Crystal & Space group & Theory & Result \\
\hline
CsCr2OsO6 & P6322, #182 & r²SCAN+U & unit cell volume 330.0 Å³; number of formula units Z 2 \\
SnTaNbO6 & Cm, #8 & DFT-LDA & unit cell volume (Z = 2) 250.8 Å³ \\
CGe12Si3 & P3m1, #156 & DFT-LDA & unit cell volume (Z = 1) 320.6 Å³ \\
ordered Hg0.8Mg0.2Se0.2Te0.8 & R3m, #160 & r²SCAN & unit cell volume (hexagonal axes) 1019 Å³; number of atoms in the cell 30; volume per atom 33.95 Å³ \\
SnPbCd2SeTe3 & Pm, #6 & HSE & unit cell volume (8 atoms) 275.3 Å³; volume per atom 34.41 Å³ \\
MoNi3Pd4 & P-4m2, #115 & EAM (force field) & unit cell volume 111.1 Å³; number of formula units Z 1; volume per atom 13.88 Å³ \\
Cu2NiSiO5 & C2/m & r²SCAN+U & unit cell volume 405.7 Å³; number of formula units Z 4; volume per atom 11.27 Å³ \\
Fe4Sn3 & I4/mmm, #139 & GGA-PBEsol & unit cell volume 227.4 Å³; number of formula units Z 2 \\
MnCd3O4 & P4/mmm, #123 & GGA-PBE & unit cell volume (8 atoms) 104.9 Å³ \\
SrCa2Zn2 & Cmmm, #65 & MACE-MPA-0 (machine-learned potential) & unit cell volume (10 atoms) 317.0 Å³ \\
MgAu2CoC & P4/mmm, #123 & MS2 & unit cell volume (Z = 1) 71.50 Å³ \\
PbAs & C2/m, #12 & r²SCAN+rVV10 & unit cell volume (Z = 12) 719.7 Å³; volume per atom 29.99 Å³ \\